Calculated properties

With BEEF-vdW, we obtain for a HgSbAs(11-20) slab (P3m1) (15.8 Å film) a mean density of states in a window of roughly ±0.2 eV centred on EF of 0.126 states/eV per atom.
With DFT-HSE06, we obtain for Ca2PdCuP2 (P-6m2) a mean density of states in a window of roughly ±0.2 eV centred on EF of 0.136 states/eV per atom.
Calculations on ReB2-type RuB2 (+2% uniaxial strain along [0001], other dimensions held) with DFT (LDA) (remark: doubtful) yield a mean density of states in a window of roughly ±0.2 eV centred on EF of 0.359 states/eV per atom.
Calculations on LaY2B6 (R-3m) (+3% biaxial strain in the (0001) plane, other dimensions held) with DFT-r2SCAN yield a mean density of states in a window of roughly ±0.2 eV centred on EF of 0.415 states/eV per atom and an average in-plane stress (tensile positive) of 5.059 GPa.
Calculations on NbCu (P4/mmm) with DFT-HSE06 yield a mean density of states in a window of roughly ±0.2 eV centred on EF of 0.738 states/eV per atom and a mean carrier speed at the Fermi energy of 5.396 10⁵ m/s.
Calculations on CuSnSb2 (I-42d) (+0.75% biaxial strain in the (001) plane) with DFT-PBEsol yield a mean density of states in a window of roughly ±0.2 eV centred on EF of 0.505 states/eV per atom, a strain energy of 0.293 meV atom⁻¹ and an average in-plane stress (tensile positive) of 0.269 GPa.
Calculations on Cs2WBr6 (Fm-3m) with DFT-r2SCAN yield a mean density of states in a window of roughly ±0.2 eV centred on EF of 1.383 states/eV per atom.
With HSE12s, we obtain for NbO (Pm-3m) (-1% uniaxial strain along [111]) a mean density of states in a window of roughly ±0.2 eV centred on EF of 0.217 states/eV per atom, a strain energy of 1.452 meV atom⁻¹ and a uniaxial tensile stress (negative in compression) of -3.763 GPa.
Calculations on Ir4HgGa3 (P4/mmm) with SCAN yield a mean density of states in a window of roughly ±0.2 eV centred on EF of 0.371 states/eV per atom.
Calculations on RuAl5 (P4/mmm) with DFT (LDA) (remark: doubtful) yield a mean density of states in a window of roughly ±0.2 eV centred on EF of 0.310 states/eV per atom.
Calculations on Co4Al5Si (C2/m) with DFT-PBEsol yield a mean density of states in a window of roughly ±0.2 eV centred on EF of 0.570 states/eV per atom, a shear modulus (VRH average) of 85.68 GPa, an E_VRH of 217.9 GPa, a Poisson's ratio (Voigt–Reuss–Hill average) of 0.271, a longitudinal sound velocity vl (polycrystalline) of 7.312 km/s and an isotropic aggregate VS of 4.096 km/s.
With DFT-r2SCAN, we obtain for Ti5Pd (P4/mmm) a mean density of states in a window of roughly ±0.2 eV centred on EF of 1.150 states/eV per atom, an orientationally averaged unscreened plasma frequency of 3.405 eV, a Drude ħω_p (ab-plane component) of 3.769 eV, a c-axis Drude plasma frequency of 2.525 eV, a directionally averaged resistivity–mean free path product of 11.76 10⁻¹⁶ Ω m² and a basal-plane ρλ of 9.843 10⁻¹⁶ Ω m².
With HSEsol, we obtain for Co2SnGe2 (P-3m1) (on the lattice of Co2GaGe2) a mean density of states in a window of roughly ±0.2 eV centred on EF of 0.248 states/eV per atom.
With DFT-PBEsol, we obtain for MoAs2 (Cmc21) (at 3 GPa) a mean density of states in a window of roughly ±0.2 eV centred on EF of 0.193 states/eV per atom.
Calculations on MgScPtAu (F-43m) with r²SCAN+rVV10 yield a mean density of states in a window of roughly ±0.2 eV centred on EF of 0.456 states/eV per atom and a mean carrier speed at the Fermi energy of 8.728 10⁵ m/s.
Calculations on La2AsTe (R-3m) with OFR2 yield a mean density of states in a window of roughly ±0.2 eV centred on EF of 0.464 states/eV per atom and a mean carrier speed at the Fermi energy of 5.098 10⁵ m/s.